First-principles data

According to r²SCAN, Na2Sr4O10 (space group No. 12) has a unit-cell volume (Z = 2) of 496.0 Å³.
According to r²SCAN, Zr10ReSb5 (space group I422) has a unit-cell volume of 702.1 Å³ and a number of formula units Z of 2.
According to r²SCAN, Ag2AlBiO4 (space group P2/m) has a unit-cell volume of 114.0 Å³ and a number of atoms in the cell of 8.
At the r²SCAN level, gillespite (FeBaSi4O10) shows a unit-cell volume (Z = 4) of 920.3 Å³.
At the r²SCAN level, ordered Ga0.75Al0.25N (space group No. 8) shows a unit-cell volume of 178.1 Å³ and a number of atoms in the cell of 16.
At the r²SCAN level, HgMg2Te3 (space group No. 119) shows a unit-cell volume (Z = 2) of 412.4 Å³.
At the GGA-PBEsol level, SnSi2 (space group No. 74) shows a unit-cell volume of 288.0 Å³ and a number of formula units Z of 4.
At the r²SCAN level, MgTl2RbF5 (space group No. 71) shows a unit-cell volume of 322.2 Å³, a number of formula units Z of 2 and a volume per atom of 17.90 Å³.
At the r²SCAN level, Ga2Te3 (space group I41md) shows a unit-cell volume (20 atoms) of 710.2 Å³.
According to r²SCAN, Fe8PtCo2 (space group No. 12) has a unit-cell volume (Z = 2) of 265.2 Å³ and a volume per atom of 12.06 Å³.
At the WC level, ordered CdS0.6Se0.4 (space group No. 166) shows a unit-cell volume (hexagonal axes) of 619.2 Å³, a number of atoms in the cell of 30 and a volume per atom of 20.64 Å³.
According to r²SCAN, Al3GaIn2Sb6 (space group No. 156) has a unit-cell volume of 374.4 Å³ and a number of atoms in the cell of 12.